Simulation summary

Formula  Space group  Method  Remark  Result
Tb2Pt6Ga  C2/m, No. 12  DFT-r2SCAN  4f moments left out  net magnetic moment 0.00 μB/formula unit
BaCaNi3Ge2  Pmma  DFT-r2SCAN  -  magnetic moment 0.00 μB/formula unit
Ge3O5  P1  DFT-r2SCAN  -  total spin moment 0.00 μB per formula unit
LiGd2RuO6  P2_1/c, No. 14  DFT-r2SCAN  -  net magnetic moment 0.00 μB/formula unit
Li7Si2  P-3m1  DFT-HSE06  -  total magnetic moment 0.00 μB per formula unit
CrCoH  Pmma, No. 51  DFT-r2SCAN  -  net moment per formula unit 0.00 μB
CaCrBr5Cl  P1  r2SCAN+rVV10  another spin order may be lower  magnetic moment 2.0 μB per formula unit
CoO(OH)  P6_3mc, No. 186  r2SCAN+rVV10  -  net magnetic moment per f.u. 0.00 μ_B